alpha-zirconium (P6_3/mmc, No. 194) by LDA -> volume of the unit cell 43.39 Å³, number of atoms in the cell 2
In2Te5 (I4/m) by r2SCAN -> cell volume (14 atoms) 503.2 Å³, volume per atom 35.95 Å³
YSc2AlN4 (C2/m) by LDA -> unit cell volume 178.4 Å³, number of atoms in the cell 16
Sc5Sb4Te (I4/m, No. 87) by r2SCAN -> unit cell volume (Z = 2) 510.7 Å³
vanadium cobalt germanide VCoGe (Pnma, No. 62) by r2SCAN -> volume of the conventional unit cell 155.6 Å³, number of atoms in the cell 12
Pt-Ga-Al compound PtGaAl (I4/mmm, No. 139) by r2SCAN -> conventional cell volume 208.2 Å³, number of atoms in the cell 12, volume per atom 17.35 Å³
Y4Fe4B3C (I4mm) by PET-OMat-S (machine-learned potential) (remark: doubtful: it relaxed to a cell whose proportions differ from the given one's by over 8%) -> conventional cell volume 380.1 Å³, number of formula units Z 2
lanthanum bismuth telluride La2BiTe (Pmmn, No. 59) by PET-OMat-S (machine-learned potential) -> cell volume 284.1 Å³, number of atoms in the cell 8
LaCo3B4O12 (R32, No. 155) by LDA+U -> cell volume (hexagonal axes, Z = 3) 534.3 Å³
MgPt2AlGa (Fmm2) by r2SCAN -> unit cell volume 1331 Å³, number of formula units Z 16
TmH2 (Fm-3m) by r2SCAN -> unit cell volume 129.2 Å³, number of atoms in the cell 12
barite (barium sulfate) by MACE-MPA-0 (a learned potential that was trained on PBE), at its own relaxed structure and not DFT's -> unit-cell volume 365.5 Å³, number of formula units Z 4
Li4CuOF4 (P4/nmm, No. 129) by r2SCAN -> cell volume 167.6 Å³, number of formula units Z 2, volume per atom 8.380 Å³
scandium zirconium niobium carbide ScZr2NbC4 (Imma, No. 74) by PET-OMAD-S (machine-learned potential) -> unit-cell volume (Z = 4) 386.2 Å³
sodium gold copper phosphide Na4AuCuP2 (C2/m, No. 12) by PBE -> cell volume V (Z = 2) 333.5 Å³
AgZn2Al6 (C2/c) by r2SCAN -> unit-cell volume 587.9 Å³, number of formula units Z 4
In2AlGaSe6 (R3) by MACE-MPA-0 (machine-learned potential) -> volume of the conventional unit cell (hexagonal axes, 30 atoms) 725.5 Å³
ScCrFeCoO6 (R3, No. 146) by MACE-MPA-0 (machine-learned potential) -> unit cell volume (hexagonal axes) 315.9 Å³, number of formula units Z 3
cubic barium titanium oxide by PBE -> cell volume 64.95 Å³, number of formula units Z 1, volume per atom 12.99 Å³
Ni-Ga-Al compound Ni9GaAl2 (P4/mmm, No. 123) by SevenNet-l3i5 (machine-learned potential) -> unit-cell volume (12 atoms) 135.8 Å³, volume per atom 11.32 Å³
Cu-Pt compound Cu3Pt (Pm-3m, No. 221) by PBEsol -> cell volume V 49.37 Å³, number of atoms in the cell 4
ordered Hg0.25Cd0.75O (Pmmm, No. 47) by LDA -> volume of the conventional unit cell 104.1 Å³, number of atoms in the cell 8, volume per atom 13.01 Å³
Ag-In compound Ag8In (I4/mmm, No. 139) by mBEEF -> cell volume 321.3 Å³, number of atoms in the cell 18
titanium germanide Ti6Ge (P-6m2, No. 187) by r2SCAN -> cell volume 347.6 Å³, number of formula units Z 3
CaSnP2 (I-42d) by PBEsol -> volume of the conventional unit cell (16 atoms) 413.1 Å³
zinc germanium nitride (P-6m2, No. 187) by RPBE+D3 -> conventional cell volume (Z = 1) 52.09 Å³, volume per atom 13.02 Å³
Fe-In compound FeIn4 (Im-3m, No. 229) by LDA -> unit cell volume (10 atoms) 212.8 Å³
Mo2Re3O2N8H5 (Cm, No. 8) by r2SCAN+rVV10 -> conventional cell volume (40 atoms) 363.2 Å³
VPtGa (F-43m) by PBEsol -> unit cell volume (Z = 4) 197.2 Å³
rutile hafnium dioxide (P4_2/mnm, No. 136) by PBEsol -> conventional cell volume 73.05 Å³, number of atoms in the cell 6, volume per atom 12.18 Å³
Ag-Ga compound Ag3Ga (Pm-3m, No. 221) by r2SCAN -> cell volume V 67.79 Å³, number of atoms in the cell 4
Sc2Mn2Ga2C (C2/m) by r2SCAN -> unit-cell volume 201.2 Å³, number of formula units Z 2